Computed values

ScIrSi [P6̄2m, #189] / SevenNet-l3i5 (machine-learned potential) / cell volume V (9 atoms): 142.7 Å³